Simulation summary

vdW-DF predicts that antifluorite Li₂Te (-1.2% uniaxial strain parallel to [111]) has a computed E_gap of 3.21 eV.